Computed values

## Ag1 Zr3 [I4/mmm]
HSE results
lowest ω_opt(Γ) (< 0 if imaginary): 67.05 cm^-1

## Cd3 Mg1 Se2 Te2 [Amm2]
GGA-PBEsol results
lowest ω_opt(Γ) (< 0 if imaginary): 29.94 cm^-1